Calculated properties

According to r2SCAN+rVV10, cubic Na₂BeI₄ (Fd3̄m) has a unit cell volume (56 atoms) of 1816 Å³. At the DFT (PBEsol) level, cubic Sr₂FeTaO₆ (Fm3̄m) (remark: not the ground state) shows a unit cell volume of 496.6 Å³, a number of atoms in the cell of 40 and a volume per atom of 12.42 Å³.